Calculated properties

| compound | space group | system | functional | result |
|---|---|---|---|---|
| rhombohedral Ti2BCl2 | #166 | - | r²SCAN+rVV10 | barrier to sliding 1.04 meV/Å²; barrier to sliding, at the harder gap if there are two 1.04 meV/Å² |
| cubic BaSe(100)/cubic GaAs(110) heterointerface | - | - | r²SCAN+rVV10 with HSE06 band edges | valence offset (film less substrate) -0.755 eV; conduction offset (film less substrate) 0.607 eV |
| Ba3GeP4 | Pnma | - | r²SCAN+rVV10 | energy above hull 37 meV/atom; cohesive energy 4.13 eV/atom; density 4.54 g/cm³ |
| orthorhombic KCaAsO4 | #63 | - | r2SCAN | electron density of states mass 0.48 m_e; effective density of conduction states at 300 K 8.4e+18 per cm³; distance to the next conduction band 1.74 eV; hole mass 5.6 m_e; hole density of states mass 12 m_e; effective density of valence states at 300 K 1e+21 per cm³ |
| cubic LaMg3(111)/rhombohedral ZrCl2(0001) stack | - | - | r²SCAN+rVV10 | shortest distance across 2.94 Å; interface dipole -1.10 eV |
| cubic CdPo (cadmium polonide) | #216 | - | r²SCAN+rVV10 | colour CIELAB (L*) 68; colour CIELAB (a*) -6; colour CIELAB (b*) 4; colour CIELAB (C*) 7 |
| Li2NiH5 | Cmcm | - | r2SCAN | net magnetic moment 0.0 μB/atom |
| orthorhombic Ca-Au-Zn-Sn compound Ca2Au9Zn2Sn | #21 | - | r2SCAN | theoretical band gap 0.0 eV |
| orthorhombic Ti9Se2 (titanium selenide) | #55 | - | r2SCAN | shear modulus 55.8 GPa; Young's modulus 145 GPa; Poisson ratio 0.29; density 5.33 g/cm³; hydrostatic bulk modulus 116 GPa; universal anisotropy index 0.34 |
| BaMn(PO4)2 | C2/m | - | r²SCAN+U | electrons per atom (filled shells, O 2p) 5.0; band centre from the valence band top (filled shells, O 2p) -2.79 eV |
| wurtzite AlN | P63mc | Na on Al's site | HSE06 | zero phonon line (electron capture at charge -1) 3.75 eV; relaxation energy (electron capture at charge -1) 0.79 eV; mean phonon energy (electron capture at charge -1) 78 meV; lower bound on the Huang Rhys factor (electron capture at charge -1) 10.2; classical barrier to nonradiative capture (electron capture at charge -1) 2.75 eV; emission peak if radiative (electron capture at charge -1) 2.96 eV |
| tetragonal Ag2ZnSnS4(001)/cubic Sr3BiN(100) stack | - | - | r²SCAN+rVV10 | work of separation 1.00 J/m²; shortest distance across 2.06 Å |